{"compound": "La6CoO12", "space_group": "R-3", "method": "r2SCAN+rVV10", "unit cell volume (hexagonal axes) [Å³]": 882.4, "number of formula units Z": 3}